First-principles data

Y2RuNiZn (Imm2) by HSE -> unit cell volume 191.5 Å³, number of formula units Z 2
TaAu2 (#191) by PBEsol+SOC -> unit cell volume 50.12 Å³, number of atoms in the cell 3
CuGe12Si16As3 (#1) by r²SCAN -> volume of the unit cell (Z = 1) 679.4 Å³
PbMg2SeTe2 (Imm2) by SCAN -> unit cell volume (12 atoms) 421.0 Å³
IrAl8 (#139) by mBEEF -> volume of the unit cell 271.5 Å³, number of formula units Z 2
Ge2Sn4Se5Te (P3m1) by r²SCAN -> unit cell volume (12 atoms) 326.6 Å³
Mn3Fe3Ni2 (#99) by SevenNet-0 (machine-learned potential) -> unit cell volume (Z = 1) 86.60 Å³
HfTiMoAu (#99) by MACE-MPA-0 (machine-learned potential) -> cell volume (4 atoms) 70.27 Å³